Q: What does r2SCAN shifted to the HSE06 gap give for RhMnBaO$_{6}$ [P312, No. 149]?
A: The computed absorption onset energy minus bandgap is 0.23 eV, the direct absorption onset at α = 10 μm⁻¹ is 1.42 eV, the optical absorption coefficient for vertical transitions at a wavelength of 589 nm is 43 per μm and the limiting efficiency of a 0.5-micrometre-thick solar cell based on the direct absorption spectrum is 25.0 %.

Task: estimate the r2SCAN shifted to the HSE06 gap result for Ag3US4 [P2/c].
Answer: computed absorption onset energy minus bandgap 0.04 eV, direct absorption onset at α = 10 μm⁻¹ 1.50 eV, optical absorption coefficient for vertical transitions at a wavelength of 589 nm 28 per μm and limiting efficiency of a 0.5-micrometre-thick solar cell based on the direct absorption spectrum 29.7 %